Formula; Space group; Theory; Result
Rb3AuI2; Immm; r2SCAN+rVV10 shifted to the HSE06 gap; "n(0) 1.83; electronic contribution to the dielectric constant 3.35; optical constant n at 589 nm 1.91; long-wavelength refractive-index anisotropy 0.002; Δn(589 nm) 0.007; Abbe number 14"
SrMg2H6; P4/mmm, no. 123; r²SCAN; "G 26 GPa; Young's modulus (Y) 65 GPa"